RuSb₂U in P4/nmm by r2SCAN meta-GGA -> reflectivity (450 nm) 51 %, reflectivity (550 nm) 55 %, reflectivity (633 nm) 58 %, reflectivity (650 nm) 58 %
MgCrGaO4 in Imma by BEEF-vdW (remark: not the ground state) -> me* 0.60 m₀
Cs5BiMo4O16 in C2/c, Bi vacancy by r2SCAN with HSE06 band edges (remark: further charges may be stable) -> unpaired-spin count for q = +1 2, unpaired-spin count for q = 0 1, unpaired-spin count for q = -1 0.00, unpaired-spin count for q = -2 1, unpaired-spin count for q = -3 0.00
Fe₅Ni₂ in C2/m by DFT-LDA (remark: doubtful: it includes the strain energy of another functional's geometry) -> formation energy 0.06 eV/atom
LaRu₂Si₂Sr in P4mm by r2SCAN meta-GGA -> absorption cross section per unit volume of a small sphere in water from 400 to 700 nm 17 μm²/μm³, absorption cross section per unit volume of a small sphere in water from 700 to 1350 nm 6.5 μm²/μm³
Ca₄MgS₅ in Immm, (001) slab by r2SCAN meta-GGA -> surface ionisation energy 5.13 eV
silver(111)/Ba₂OTe(001) interface by r2SCAN+rVV10 with HSE06 band edges (remark: this method failed a lab check: a barrier's change between two metals on one substrate) -> electron Schottky barrier 0.65 eV, hole Schottky barrier 1.76 eV
Fe3Si in Fm-3m by DFT (PBEsol) -> current-weighted MFP at room temperature 4.9 nm, current spin polarization (majority spin positive) 11 %
Sr₂SnS₄(010) covered by rhombohedral barium titanate (112̄0) by r2SCAN+rVV10 -> W_sep 0.99 J m-2, minimum interfacial distance 2.45 Å, interface dipole Δ -0.29 eV
Pd8AsP2 in Cm by r2SCAN meta-GGA -> formation energy -0.43 eV/atom
Zn₂Zr₁₃ in P1̄ by r2SCAN meta-GGA (remark: metallic, and in good metals electrons carry most of the heat) -> Pugh's ratio B/G 2.45, compressional wave velocity 4.75 km s⁻¹, transverse speed of sound 2.44 km s⁻¹, average speed of sound 2.74 km s⁻¹, Debye temperature TD 291 K, lower limit of lattice thermal conductivity 0.68 W m-1 K-1
CaAg(SeO3)2 in C2/c by r2SCAN meta-GGA -> stiffness coefficient c46 10.1 GPa
YAl₀.₂₅V₀.₇₅O₃ in Pnma, randomly mixed alloy by r2SCAN+U -> mixing enthalpy ΔH_mix 7.6 meV atom⁻¹, Ω (regular solution model) 0.204 eV per shared site, spin magnetisation per atom 0.30 μ_B/atom, mass density 5.48 g/cm3, excess volume relative to Vegard's law 0.2 %
Mg₂Te₃Zn in Cc, Zn on the Te site (Zn_Te), Wyckoff 4a (0.38, 0.08, 0.14), at the chemical potential limit that most favors the defect by r2SCAN+rVV10 with HSE06 band edges -> defect formation energy ΔHD,q (q = +2, EF = EV) 0.67 eV, defect formation energy ΔHD,q (q = +1, EF = EV) 1.73 eV, defect formation energy ΔHD,q (q = 0, EF = EV) 2.96 eV, defect formation energy ΔHD,q (q = -1, EF = EV) 5.02 eV, defect formation energy ΔHD,q (q = -2, EF = EV) 7.66 eV, defect formation energy ΔHD,q (q = -3, EF = EV) 11.15 eV
AlPtSe₄ in P2/m by r2SCAN+rVV10 -> N(EF) 0.17 per eV per atom
AuPd₂Sc₄Zn in R3̄m by r2SCAN meta-GGA -> N(EF) 0.63 per eV per atom
BaPd₂S₄ in P2₁/m by r2SCAN+rVV10 -> mass density 5.16 g/cm3, decomposition energy (negative if stable) -19 meV atom⁻¹, atomization energy per atom 4.34 eV/atom
1T-S₂Ti in P3̄m1, substitutional F impurity at the S site (F_S), at the defect's most favorable μ limit by r2SCAN+rVV10 with HSE06 band edges -> formation energy (EF = Eg/2) 0.37 eV
CoO₆Pt₃ in Cmmm by r2SCAN+U -> Néel temperature TN 10 K, mean-field ordering temperature 15 K, Weiss constant θ -13 K, energy span of the magnon dispersion 3.1 meV, highest magnon speed 1.4 km s⁻¹, slowest magnon speed 0.74 km s⁻¹
AmO₆Pa₂ in P3̄m1 by r2SCAN meta-GGA -> resistivity–mean free path product along the worst axis 62.6 ×10⁻¹⁶ Ω m²
CaGe₂Pt in Immm, Geᵢ migration, path: the easiest by r2SCAN on a learned potential's paths -> activation energy for migration 0.60 eV
Ag₂MnSe₄Si in Pmn2₁ by HSE06 hybrid DFT -> calculated smallest valence-to-conduction band separation at the same k-point 2.01 eV
trigonal silica(011̄1) covered by bismuth(011̄2) by r2SCAN+rVV10 -> minimum interfacial distance 2.15 Å, interface dipole Δ -1.04 eV
CoLa₃Mg in Pm3̄m by r2SCAN meta-GGA -> EFG Vzz (La) 11.2 ×10²¹ V/m², asymmetry parameter η of the La EFG tensor 0.00, abs(CQ) for La 55.7 MHz, highest La NQR frequency 11.9 MHz, EFG Vzz (Mg) 0.00 ×10²¹ V/m², EFG Vzz (Co) 0.00 ×10²¹ V/m²
LaIn2AlS6 in C2/c by r2SCAN+rVV10 -> electron effective mass at 24° from [101] 0.57 m₀, b-axis electron effective mass 0.63 m₀, electron effective mass at 9° from [101̄] 1.9 m₀
AgAsCuO₄ in I4̄ by SevenNet-0 (machine-learned potential) -> volume 14.6 Å³ per atom
scandium oxychloride (ScOCl) in #59, Sm substitutional on Sc, growth conditions most conducive to defect formation by r2SCAN+rVV10 with HSE06 band edges -> formation energy (EF = Eg/2) 0.87 eV
NbCo10B3 in Fm-3m by r2SCAN meta-GGA -> average QTAIM charge of Nb 1.31 e, average QTAIM charge of Co 0.01 e, average QTAIM charge of B -0.48 e
Cu₃Ge₁₀Ni₉Si₂ in Pm by DFT (PBEsol) -> volume 13.3 Å³ per atom
Na2BaSr2Sn2 in R-3m by r2SCAN meta-GGA -> mh* (ab plane) 0.84 m₀, c-axis hole mass mh,c 0.90 m₀
Pt6In2BP in I4mm by r2SCAN meta-GGA -> bulk modulus B0 132 GPa
Cu₂GeMnS₂Te₂ in Fmm2 by r2SCAN meta-GGA -> net magnetization 0.00 μ_B/atom